Q: What does r²SCAN+D4 give for Bi4Te3Se3 (R3m)?
A: The total spin moment per formula unit is 0.00 μB.

Q: What does r²SCAN+rVV10 give for Mn₂CsAsTe (I4mm)?
A: The net moment is 0.00 μB/formula unit.

Task: estimate the PBEsol result for Al₃Ni₃Co (Imm2) (remark: another spin order may be lower).
Answer: magnetic moment per formula unit 0.88 μB

Q: What does r²SCAN+rVV10 give for TcGaI₄Cl₃ (P2₁/m)?
A: The total spin moment per formula unit is 0.00 μB.

Task: estimate the r2SCAN result for Ga₃Ti₄Y₄Ge (I4mm) (remark: doubtful; another spin order may be lower).
Answer: net moment per formula unit 3.43 μB

Q: What does AM05 give for B2 FeCo?
A: The total magnetic moment per formula unit is 4.47 μB.

Task: estimate the r2SCAN result for Al₄GdLi (F-43m).
Answer: net magnetic moment 0.00 μB per formula unit

Q: What does r2SCAN give for BeCr2O4 (Pnma)?
A: The net magnetic moment is 0.00 μB per formula unit.

Q: What does r²SCAN+rVV10 give for PtCdBi (F-43m)?
A: The net moment per formula unit is 0.00 μB.

Q: What does PBE give for ScBa₃Se₄Cl (I4/mcm)?
A: The net moment per formula unit is 0.00 μB.

Task: estimate the r²SCAN+rVV10 result for Ba(OH)₂·3H₂O (Pm).
Answer: magnetic moment 0.00 μB/formula unit

Task: estimate the r²SCAN+rVV10 result for Bi₂La₄O (I4/mmm).
Answer: total magnetic moment 0.00 μB per formula unit

Q: What does PBEsol+SOC give for corundum-type vanadium sesquioxide (remark: other calculations of this phase find no net moment)?
A: The net magnetic moment is 2.42 μB/formula unit.

Q: What does PBEsol give for Bi₂La₄Te (I4/mmm)?
A: The magnetic moment is 0.00 μB/formula unit.

Task: estimate the r²SCANh result for Hf₇Zn₁₆YO₃₂ (C2/m).
Answer: total magnetic moment per formula unit 0.00 μB

Task: estimate the r2SCAN result for InAgSiTe₄ (I-4).
Answer: magnetic moment 0.00 μB per formula unit